We ran r²SCAN on silver metaantimonate (space group C2/m, monoclinic) and found that its conventional cell volume is 282.8 Å³ and its number of atoms in the cell is 20. When Al4CuIr (space group R-3m, rhombohedral) is calculated with HSE, the conventional cell volume (hexagonal axes) is 296.6 Å³, the number of formula units Z is 3 and the volume per atom is 16.48 Å³. We ran r²SCAN on KSbP2S6 (space group P21) and found that its conventional cell volume (20 atoms) is 513.6 Å³. We ran r²SCAN on LiO2Tl (space group I4_1/amd, tetragonal) and found that its conventional cell volume (16 atoms) is 191.4 Å³ and its volume per atom is 11.96 Å³.